Computed values

compound & space group & system & theory & enthalpy of formation [eV atom⁻¹] & experimental value \\
\hline
monoclinic SbPO4 & P2_1/m, No. 11 & - & BEEF-vdW & -1.87 & - \\
fcc Ni & - & without spin polarization & r2SCAN & 0.12 & - \\
Fe2Mo3N6 & P6322 & - & r2SCAN & -0.42 & - \\
orthorhombic CuRuCa2 & Amm2, No. 38 & - & r2SCAN & 0.12 & - \\
trigonal TlLi3O2 & P-3m1, No. 164 & - & r2SCANh & -1.64 & - \\
rhombohedral GaCuSr2 & R3m, No. 160 & - & r2SCAN & -0.27 & - \\
hexagonal NbB2 & P6_3/mmc, No. 194 & - & r2SCAN & -0.26 & NbB2 (P6/mmm): formation enthalpy -251 kJ/mol (298 K) \\
BaCrF4 & Fddd & - & r2SCAN+U & -3.42 & - \\
trigonal HfBa3Sb2O9 & P3m1, No. 156 & - & r2SCAN & -2.68 & - \\
cubic Co16Nb6Si7 & Fm-3m, No. 225 & - & r2SCAN & -0.47 & - \\
Pb2(C2O4)Cl2 & C2/m & - & r2SCAN & -1.33 & - \\
Zn2AlAsTe2 & P3m1 & - & r2SCAN+rVV10 & -0.52 & - \\
trigonal AlGaInP3 & P3m1, No. 156 & - & PBEsol & -0.37 & - \\
monoclinic SnRbS4 & P2_1/c, No. 14 & - & r2SCAN+rVV10 & -0.71 & - \\
cubic MgCaCs2Cl6 & Fm-3m, No. 225 & - & r2SCAN+rVV10 & -2.52 & - \\
tetragonal InZn2AgTe4 & I-42m, No. 121 & - & HSE06 & -0.51 & - \\
monoclinic Ti3Na2O7 & P2_1/m, No. 11 & - & r2SCAN & -3.02 & formation enthalpy -3481.9 kJ/mol (monoclinic, 298 K) \\
orthorhombic AuRbTe & Cmcm, No. 63 & - & r2SCAN+rVV10 & -0.71 & - \\
MgTe & P4/nmm & - & HSE06+D3 & -0.91 & MgTe (phase not stated): formation enthalpy -50 kcal/mol (298 K) \\
tetragonal Zr2TiN3 & I4/mmm, No. 139 & - & PBEsol & -1.87 & - \\
ice XI (H2O) & - & - & rev-vdW-DF2 & -1.04 & H2O (ice I (hexagonal), P63/mmc): formation enthalpy -292.72 kJ/mol, or -1.0113 eV/atom (273 K) \\
cubic PbCsCl3 & P2_13, No. 198 & - & r2SCAN+rVV10 & -1.77 & - \\
orthorhombic TaInS3I & Pca2_1, No. 29 & - & r2SCAN+rVV10 & -0.91 & - \\
KNdTe4 & P4/nbm & - & PBE & -0.96 & - \\
tetragonal CuCaS2 & P4/mmm, No. 123 & - & PBEsol & -1.05 & - \\
TlMnO3 & Pnma & - & r2SCAN & -1.42 & - \\
orthorhombic Be4CaNaAs4 & Cmmm, No. 65 & - & r2SCAN+rVV10 & -0.53 & - \\
cubic K4Rb4I7Br & P-43m, No. 215 & - & r2SCAN+rVV10 & -1.71 & - \\
monoclinic Ir2YCa6 & C2/c, No. 15 & - & r2SCAN & -0.37 & - \\
cubic PdGe & Pm-3m, No. 221 & - & PBEsol & -0.30 & - \\
monoclinic Tc3Mn2O8 & C2/m, No. 12 & - & r2SCAN+U & -1.84 & - \\
orthorhombic ZnNaRbTe2 & Cccm, No. 66 & - & r2SCAN+rVV10 & -0.95 & - \\